Calculated properties

With r²SCAN, we obtain for BaY₄Ag₅ (#123) an optical absorption per unit volume of a small spherical particle in water between 400 and 700 nm of 30 μm²/μm³ and an optical absorption per unit volume of a small spherical particle in water between 700 and 1350 nm of 9.3 μm²/μm³.